L12-ordered NiPt3 | vdW-DF-C09 | cell volume: 56.10 Å³ | number of formula units Z: 1
AlBaGa6InSr (space group Imm2) | PET-MAD-S 1.6 (machine-learned potential) | unit-cell volume: 914.7 Å³ | number of atoms in the cell: 40
Li4Pt (space group I4/m) | r2SCAN | unit cell volume: 145.8 Å³ | number of formula units Z: 2
Cu35Ge4Ni (space group Pmm2) | PBEsol | cell volume V (Z = 1): 466.4 Å³ | volume per atom: 11.66 Å³
C5Ta6 (space group C2/m) | r²SCAN+rVV10 | unit cell volume (22 atoms): 261.6 Å³
lutetium tantalate (LuTaO4) (space group I4_1/amd) | PBEsol | cell volume V (Z = 4): 330.2 Å³
Ca2Zn (space group I4/mcm) | r2SCAN | unit cell volume (12 atoms): 372.1 Å³
silicon phosphide (SiP) (space group P-3m1) | LDA | unit cell volume: 77.47 Å³ | number of formula units Z: 2 | volume per atom: 19.37 Å³
Al4CeIrSn2 (space group P4/mmm) | PET-OMat-S (machine-learned potential) | unit-cell volume (8 atoms): 171.9 Å³ | volume per atom: 21.49 Å³
FeGeRuTi (space group F-43m) | r2SCAN | conventional cell volume: 206.1 Å³ | number of atoms in the cell: 16
F6K2NNa (space group Fm-3m) | SevenNet-0 (machine-learned potential) | volume of the unit cell (40 atoms): 550.3 Å³
AlGa2Rh3Th3 (space group Amm2) | PET-MAD-S 1.6 (machine-learned potential) | volume of the conventional unit cell: 367.2 Å³ | number of formula units Z: 2
Ba2TiO4 (space group P21/m) | PBE | cell volume V (Z = 2): 271.3 Å³
strontium hafnium selenide (SrHfSe3) (space group I4/mcm) | PBEsol | unit-cell volume: 519.8 Å³ | number of atoms in the cell: 20 | volume per atom: 25.99 Å³
Hf3NbC4 (space group Pm-3m) | PET-OMAD-S (machine-learned potential) | unit cell volume: 95.08 Å³ | number of atoms in the cell: 8 | volume per atom: 11.89 Å³
HoN5Sm4 (space group I4) | r2SCAN | cell volume (Z = 2): 315.4 Å³
CoNiSi4 (space group R-3m) | MACE-MPA-0 (machine-learned potential) | conventional cell volume (hexagonal axes): 236.5 Å³ | number of formula units Z: 3
Ca3MgN6Ta2 (space group C2/m) | HSEsol | unit cell volume: 285.8 Å³ | number of atoms in the cell: 24 | volume per atom: 11.91 Å³
MgSiO3 (space group C2/m) | PBE | conventional cell volume (20 atoms): 188.5 Å³ | volume per atom: 9.425 Å³
AlGe2InO7 (space group Imma) | PBEsol | cell volume: 436.8 Å³ | number of atoms in the cell: 44
In4P2BiSb (space group P-4m2) | HSE06 | cell volume: 246.4 Å³ | number of atoms in the cell: 8
Na2O6TeTi (space group R3) | HSE06 | cell volume (hexagonal axes): 373.2 Å³ | number of formula units Z: 3
Ge2Ni2Sr (space group I4/mmm) | PBEsol | cell volume (10 atoms): 173.8 Å³
cubic ruthenium diselenide | revPBE | unit cell volume: 218.3 Å³ | number of atoms in the cell: 12 | volume per atom: 18.19 Å³
Cu2I4Mg (space group I-42m) | OFR2 | conventional cell volume (Z = 2): 436.5 Å³ | volume per atom: 31.18 Å³
AlZnInO4 (space group R3m) | PET-MAD-S 1.6 (machine-learned potential) | unit-cell volume (hexagonal axes): 234.6 Å³ | number of atoms in the cell: 21 | volume per atom: 11.17 Å³
Al2BAs3 (space group I-4m2) | PBEsol | unit-cell volume: 235.5 Å³ | number of formula units Z: 2 | volume per atom: 19.63 Å³
orthorhombic strontium plumbate | r2SCAN | unit cell volume (20 atoms): 295.2 Å³
Pb2SSe (space group R-3m) | LDA | unit cell volume (hexagonal axes): 316.0 Å³ | number of atoms in the cell: 12
C2GeSi (space group P3m1) | rSCAN | unit-cell volume: 89.11 Å³ | number of formula units Z: 2
CO4Si (space group P2_1) | PBE | conventional cell volume: 132.2 Å³ | number of formula units Z: 2
C2GeZr (space group R3m) | MACE-MPA-0 (machine-learned potential) | conventional cell volume (hexagonal axes): 172.9 Å³ | number of formula units Z: 3